First-principles data

We ran r2SCAN on YBeAlO4 in Pnma, no. 62 and found that its volume of the unit cell is 292.3 Å³ and its number of formula units Z is 4.